Simulation summary

| Formula | Space group | System | Theory | Remark | Result |
|---|---|---|---|---|---|
| MnCo3Ga4 | P4/mmm | uniaxially strained by +2% along [001] | PET-OMat-S (machine-learned potential) | doubtful: it relaxed to a cell whose proportions differ from the given one's by over 8% | lowest optical phonon frequency at Γ (imaginary shown as negative) 77.72 cm⁻¹ |
| W3MoSe8 | P-6m2 | neutral Mo vacancy, Mo-rich | r²SCAN+rVV10 | - | formation energy before relaxation 6.12 eV |
| CdSiPAs | I212121 | B substituting for Si, 1 in 10 | hybrid DFT (HSE06) | - | computed largest energy gap near the Fermi level 1.726 eV; computed HOMO-LUMO energy gap ΔE_HL 0.000 eV |
| FePd14Pt | Amm2 | - | DFT (r2SCAN) | - | unscreened plasma frequency 4.41 eV; square root of the mean-square Fermi velocity 3.19 ×10⁵ m/s; electrical resistivity times electron MFP 10.7 ×10⁻¹⁶ Ω m²; ω_p,min 3.58 eV; ħω_p (max) 4.85 eV; ρ × λ (best axis) 9.33 ×10⁻¹⁶ Ω m² |